{"compound": "Ba2CuAgN", "space_group": "P2_1/m, No. 11", "method": "r2SCAN+rVV10", "E_above_hull [meV per atom]": 92, "cohesive energy Ec [eV per atom]": 3.65, "DOS at the Fermi level [per eV per atom]": 0.27, "band-structure Sommerfeld coefficient γ_band [mJ/(mol K²)]": 3.15, "crystal density [g/cm³]": 5.93}
{"compound": "Ti3Mn5Co3Zn", "space_group": "P3m1", "method": "PBEsol+DMFT", "linear specific heat coefficient γ [mJ/(mol K²)]": 64.24}